Simulation summary

| formula | symmetry | theory | remark | energy of mixing from SrO and MgO in the Fm-3m structure [meV/atom] |
|---|---|---|---|---|
| MgSrO2 | #123 | PBE | doubtful: it includes the strain energy of another functional's geometry | 344.8 |